Computed values

B2 Fe2 Mn3 (space group No. 38)
functional: DFT-r2SCAN
unit cell volume: 145.9 Å³
number of formula units Z: 2

PbSb2Te4 (space group I-4m2)
functional: DFT-PBEsol
unit cell volume: 468.9 Å³
number of atoms in the cell: 14

CrMoO3 (space group R-3)
functional: r²SCAN+U
unit cell volume (hexagonal axes, Z = 6): 324.3 Å³
volume per atom: 10.81 Å³

Ca1 O6 Sn1 Te1 (space group No. 149)
functional: DFT-r2SCAN
unit cell volume: 121.3 Å³
number of atoms in the cell: 9

ordered Na1.5Li0.5BeH4 (space group No. 164)
functional: DFT-r2SCAN
unit cell volume (14 atoms): 136.1 Å³

Ta5 W3 (space group No. 155)
functional: PET-MAD-S 1.6 (machine-learned potential)
unit cell volume (hexagonal axes, 24 atoms): 420.1 Å³
volume per atom: 17.51 Å³

Ni3 Pb1 (space group No. 194)
functional: DFT-HSE06
unit cell volume: 105.8 Å³
number of atoms in the cell: 8

TiO2(B) (space group No. 12)
functional: r²SCAN+rVV10
unit cell volume: 283.9 Å³
number of formula units Z: 8

Nb1 O6 Sn1 Ta1 (space group No. 8)
functional: BLYP
unit cell volume: 278.5 Å³
number of atoms in the cell: 18
volume per atom: 15.47 Å³

As1 N3 Nb1 Ta3 (space group No. 8)
functional: DFT-r2SCAN
unit cell volume (16 atoms): 199.1 Å³
volume per atom: 12.44 Å³

Mo8 Re1 S15 (space group No. 8)
functional: r²SCAN+rVV10
unit cell volume (48 atoms): 845.3 Å³

Au2 Cs1 H6 Rb1 (space group No. 119)
functional: SevenNet-0 (machine-learned potential)
unit cell volume: 296.2 Å³
number of formula units Z: 2

H3 Li2 Na1 (space group No. 71)
functional: DFT-r2SCAN
unit cell volume: 120.7 Å³
number of formula units Z: 2
volume per atom: 10.06 Å³

S1 Sc2 (space group No. 186)
functional: DFT-r2SCAN
unit cell volume: 124.7 Å³
number of atoms in the cell: 6

Bi2 Sb1 Te6 Y1 (space group No. 11)
functional: r²SCAN+rVV10
unit cell volume (20 atoms): 653.0 Å³
volume per atom: 32.65 Å³

Ni3 Pd1 (space group No. 187)
functional: EAM (force field)
unit cell volume: 48.57 Å³
number of formula units Z: 1